GGA-PBEsol gives InGa₂AlN₂Sb₂ (#6) a volume per atom of 20 Å³/atom.

r²SCAN predicts that LaY₃Hf₃ (#38) has a volume per atom of 28 Å³/atom.